DFT results

Crystal, Symmetry, Theory, Bare intraband plasma frequency ħω_p [eV], Minimum unscreened plasma energy over polarizations [eV], Energy of the lowest plasmon mode [eV], Plasmonic figure of merit −ε′/ε″ at 633 nm, Solar absorptance at zero transmittance [%], Visible transmittance T_vis at a film thickness of 10 nm [%]
triclinic Au7Ga5, "P-1, triclinic", r²SCAN, 5.57, 5.20, 12.09, 0.77, 26, 19